Computed values

## AgZnPS<sub>4</sub> (I-4, No. 82), electron carriers
r2SCAN with spin–orbit coupling results
900 K Seebeck coefficient when doped to 1e+18 carriers per cubic centimeter: -804 μV/K
900 K Seebeck coefficient when doped to 1e+19 carriers per cubic centimeter: -606 μV/K
900 K Seebeck coefficient when doped to 1e+20 carriers per cubic centimeter: -407 μV/K
900 K Seebeck coefficient when doped to 1e+21 carriers per cubic centimeter: -207 μV/K

## ZrGeSe3S (Cmc21), holes
r2SCAN with spin–orbit coupling results
remark: The undoped crystal's own electrons and holes change the coefficient by 10 μV/K or more up to 10¹⁸ per cm³ at 900 K, and the second set's often at heavier doping and lower temperature too. Those values hang on the gap, and on giving electrons and holes the same relaxation time. r2SCAN usually makes a gap too narrow. HSE06 gives these bands a gap of 1.24 eV
900 K Seebeck coefficient when doped to 1e+18 carriers per cubic centimeter: 392 μV/K
900 K Seebeck coefficient when doped to 1e+19 carriers per cubic centimeter: 387 μV/K
900 K Seebeck coefficient when doped to 1e+20 carriers per cubic centimeter: 204 μV/K
900 K Seebeck coefficient when doped to 1e+21 carriers per cubic centimeter: 72 μV/K

## BaSr<sub>3</sub>Bi<sub>2</sub>O (I4mm, No. 107), electron carriers
r2SCAN with spin–orbit coupling results
remark: The undoped crystal's own electrons and holes change the coefficient by 10 μV/K or more up to 10¹⁸ per cm³ at 900 K, and the second set's often at heavier doping and lower temperature too. Those values hang on the gap, and on giving electrons and holes the same relaxation time. r2SCAN usually makes a gap too narrow. HSE06 gives these bands a gap of 0.68 eV
900 K Seebeck coefficient when doped to 1e+18 carriers per cubic centimeter: -184 μV/K
900 K Seebeck coefficient when doped to 1e+19 carriers per cubic centimeter: -282 μV/K
900 K Seebeck coefficient when doped to 1e+20 carriers per cubic centimeter: -130 μV/K

## Bi<sub>3</sub>InTe<sub>6</sub> (R3m, No. 160), electron carriers
HSE06 with spin–orbit coupling results
900 K Seebeck coefficient when doped to 1e+19 carriers per cubic centimeter: -82 μV/K
900 K Seebeck coefficient when doped to 1e+20 carriers per cubic centimeter: -129 μV/K

## Ba<sub>3</sub>HfSn<sub>2</sub>O<sub>9</sub> (P-3m1, No. 164), electron carriers
r2SCAN with spin–orbit coupling results
900 K Seebeck coefficient when doped to 1e+18 carriers per cubic centimeter: -492 μV/K
900 K Seebeck coefficient when doped to 1e+19 carriers per cubic centimeter: -297 μV/K
900 K Seebeck coefficient when doped to 1e+20 carriers per cubic centimeter: -124 μV/K

## CaBi2HfO6 (R3), electrons
r2SCAN with spin–orbit coupling results
900 K Seebeck coefficient when doped to 1e+18 carriers per cubic centimeter: -712 μV/K
900 K Seebeck coefficient when doped to 1e+19 carriers per cubic centimeter: -514 μV/K
900 K Seebeck coefficient when doped to 1e+20 carriers per cubic centimeter: -317 μV/K
900 K Seebeck coefficient when doped to 1e+21 carriers per cubic centimeter: -132 μV/K

## alpha-cristobalite aluminum phosphate, positive charge carriers (holes)
r2SCAN with spin–orbit coupling results
900 K Seebeck coefficient when doped to 1e+18 carriers per cubic centimeter: 836 μV/K
900 K Seebeck coefficient when doped to 1e+19 carriers per cubic centimeter: 638 μV/K
900 K Seebeck coefficient when doped to 1e+20 carriers per cubic centimeter: 440 μV/K
900 K Seebeck coefficient when doped to 1e+21 carriers per cubic centimeter: 246 μV/K

## half-Heusler ErAuSn, positive charge carriers (holes)
r2SCAN with spin–orbit coupling results
remark: The undoped crystal's own electrons and holes change the coefficient by 10 μV/K or more up to 10²⁰ per cm³ at 300 K, up to 10²⁰ at 600 K and up to 10²⁰ at 900 K, and the second set's often at heavier doping and lower temperature too. Those values, of which some even have their sign reversed, hang on the overlap, and on giving electrons and holes the same relaxation time. r2SCAN can close a real gap. In the DFT code and without spin-orbit coupling, HSE06 gives these bands a gap of 0.20 eV
900 K Seebeck coefficient when doped to 1e+18 carriers per cubic centimeter: -41 μV/K
900 K Seebeck coefficient when doped to 1e+19 carriers per cubic centimeter: -36 μV/K
900 K Seebeck coefficient when doped to 1e+20 carriers per cubic centimeter: 13 μV/K
900 K Seebeck coefficient when doped to 1e+21 carriers per cubic centimeter: 69 μV/K